Task: estimate the r2SCAN meta-GGA result for Cu6OF11 [P1].
Answer: ΔE_hull 42 meV atom⁻¹, E_coh per atom 3.68 eV per atom and ρ 5.02 g/cm³

Task: estimate the r²SCAN+rVV10 result for triclinic UBr4Cl [P-1].
Answer: ΔE_hull 2 meV atom⁻¹, E_coh per atom 3.72 eV per atom, ρ 4.87 g/cm³ and ΔE_f with SOC -1.534 eV per atom

Task: estimate the r²SCAN+rVV10 result for triclinic NaScSn2F8 [P-1].
Answer: ΔE_hull 50 meV atom⁻¹, E_coh per atom 4.74 eV per atom, ρ 3.96 g/cm³ and ΔE_f with SOC -3.119 eV per atom

Task: estimate the r²SCAN+U result for monoclinic Li2CoGeO4 [Pc].
Answer: ΔE_hull 0.0 meV atom⁻¹ and ρ 4.00 g/cm³

Task: estimate the r²SCAN+rVV10 result for monoclinic CsNpSe2F [P21/m].
Answer: ΔE_hull 12 meV atom⁻¹, E_coh per atom 4.65 eV per atom, ρ 5.74 g/cm³ and ΔE_f with SOC -2.213 eV per atom

Task: estimate the r²SCAN+U result for monoclinic Ba2Fe2Ti4O13 [C2/m].
Answer: ΔE_hull 7 meV atom⁻¹ and ρ 4.85 g/cm³

Q: What does r²SCAN+rVV10 give for orthorhombic TlAuThTe3 [Cmcm]?
A: The ΔE_hull is 0.0 meV atom⁻¹, the E_coh per atom is 4.21 eV per atom, the ρ is 8.78 g/cm³ and the ΔE_f with SOC is -0.842 eV per atom.

Task: estimate the r2SCAN meta-GGA result for cubic Tl2SiF6 [Fm-3m].
Answer: ΔE_hull 0.0 meV atom⁻¹, E_coh per atom 4.44 eV per atom, ρ 6.08 g/cm³ and ΔE_f with SOC -2.826 eV per atom
Experimentally, it has a density of 5.72 g/cm³.

Task: estimate the r2SCAN meta-GGA result for monoclinic HoB12H12 [C2/c] (remark: 4f levels left out).
Answer: ΔE_hull 0.0 meV atom⁻¹, ρ 2.00 g/cm³ and non-4f contribution to the total magnetic moment 0.00 μB per formula unit

Task: estimate the r²SCAN+rVV10 result for tetragonal Cs2SrBr2Cl2 [I4/mmm].
Answer: ΔE_hull 29 meV atom⁻¹, E_coh per atom 3.71 eV per atom and ρ 3.45 g/cm³

Task: estimate the r2SCAN meta-GGA result for tetragonal FrAcF4 [P4/mmm].
Answer: ΔE_hull 10 meV atom⁻¹, ρ 6.70 g/cm³ and ΔE_f with SOC -3.959 eV per atom

Q: What does r2SCAN meta-GGA give for monoclinic ordered Ba0.6Sr0.4 [P21/m]?
A: The ΔE_hull is 29 meV atom⁻¹, the E_coh per atom is 1.93 eV per atom and the ρ is 3.08 g/cm³.

Q: What does r²SCAN+rVV10 give for RbGdCl4 [P-1]?
A: The ΔE_hull is 17 meV atom⁻¹, the E_coh per atom is 4.32 eV per atom and the ρ is 3.74 g/cm³.

Task: estimate the r²SCAN+rVV10 result for TlBrCl4 [C2/c].
Answer: ΔE_hull 43 meV atom⁻¹, E_coh per atom 2.14 eV per atom, ρ 3.61 g/cm³ and ΔE_f with SOC -0.612 eV per atom

Task: estimate the r2SCAN meta-GGA result for Bi3AsO7 [C2221].
Answer: ΔE_hull 121 meV atom⁻¹, E_coh per atom 3.94 eV per atom, ρ 8.82 g/cm³ and ΔE_f with SOC -1.112 eV per atom

Task: estimate the r2SCAN meta-GGA result for monoclinic K2TaH7 [C2/c].
Answer: ΔE_hull 0.0 meV atom⁻¹, E_coh per atom 2.92 eV per atom, ρ 3.90 g/cm³ and ΔE_f with SOC -0.314 eV per atom

Q: What does r²SCAN+rVV10 give for trigonal TlLaCdBr6 [P-31c]?
A: The ΔE_hull is 83 meV atom⁻¹, the E_coh per atom is 3.38 eV per atom, the ρ is 4.78 g/cm³ and the ΔE_f with SOC is -1.491 eV per atom.

Q: What does r²SCAN+rVV10 give for triclinic C13H17NO3SSe2 [P-1]?
A: The ΔE_hull is 180 meV atom⁻¹, the E_coh per atom is 4.57 eV per atom and the ρ is 1.96 g/cm³.

Q: What does r²SCAN+rVV10 give for rhombohedral ordered Rb0.5Na0.5CdBr3 [R3]?
A: The ΔE_hull is 61 meV atom⁻¹, the E_coh per atom is 2.70 eV per atom and the ρ is 4.41 g/cm³.

Q: What does r2SCAN meta-GGA give for CaMgF4 [P4/nbm]?
A: The ΔE_hull is 55 meV atom⁻¹, the E_coh per atom is 5.20 eV per atom and the ρ is 3.17 g/cm³.

Task: estimate the r2SCAN meta-GGA result for tetragonal CaTcO4 [I41/a].
Answer: ΔE_hull 0.0 meV atom⁻¹, E_coh per atom 5.54 eV per atom and ρ 4.32 g/cm³

Task: estimate the r²SCAN+rVV10 result for monoclinic RbAg2Sc3Te6 [C2/m].
Answer: ΔE_hull 11 meV atom⁻¹, E_coh per atom 4.02 eV per atom, ρ 5.40 g/cm³ and ΔE_f with SOC -1.107 eV per atom

Task: estimate the r2SCAN meta-GGA result for trigonal PbAlIO6 [P312].
Answer: ΔE_hull 0.0 meV atom⁻¹, E_coh per atom 4.17 eV per atom, ρ 6.27 g/cm³ and ΔE_f with SOC -1.372 eV per atom

Task: estimate the r2SCAN meta-GGA result for orthorhombic LaAlS3 [Pna21].
Answer: ΔE_hull 2 meV atom⁻¹, E_coh per atom 5.20 eV per atom and ρ 3.73 g/cm³

Task: estimate the r²SCAN+U result for LiMnScF6 [P-31c].
Answer: ΔE_hull 13 meV atom⁻¹ and ρ 3.44 g/cm³

Task: estimate the r²SCAN+U result for NaPuMo2O8 [I-4].
Answer: ΔE_hull 0.0 meV atom⁻¹ and ρ 6.11 g/cm³

Q: What does r²SCAN+rVV10 give for monoclinic AuS [C2/m]?
A: The ΔE_hull is 6 meV atom⁻¹, the E_coh per atom is 3.53 eV per atom, the ρ is 8.99 g/cm³ and the ΔE_f with SOC is -0.088 eV per atom.

Q: What does r²SCAN+rVV10 give for orthorhombic KNa2BS3 [Pmmn]?
A: The ΔE_hull is 34 meV atom⁻¹, the E_coh per atom is 3.80 eV per atom and the ρ is 1.91 g/cm³.

Task: estimate the r²SCAN+rVV10 result for triclinic C32H26O2 [P-1].
Answer: ΔE_hull 188 meV atom⁻¹, E_coh per atom 5.26 eV per atom and ρ 1.32 g/cm³

Q: What does r²SCAN+rVV10 give for monoclinic C7H5O2I [P21]?
A: The ΔE_hull is 301 meV atom⁻¹, the E_coh per atom is 5.01 eV per atom, the ρ is 2.38 g/cm³ and the ΔE_f with SOC is -0.156 eV per atom.

Task: estimate the r2SCAN meta-GGA result for rhombohedral Sm6IO12 [R-3].
Answer: ΔE_hull 30 meV atom⁻¹, ρ 7.19 g/cm³ and ΔE_f with SOC -3.062 eV per atom

Task: estimate the r²SCAN+U result for monoclinic Pu2TiF8 [C2/m].
Answer: ΔE_hull 95 meV atom⁻¹, ρ 6.83 g/cm³ and ΔE_f with SOC -3.853 eV per atom